Computed values

When HfZrO<sub>4</sub> (No. 14) is calculated with r2SCAN, the cell volume (12 atoms) is 152.5 Å³.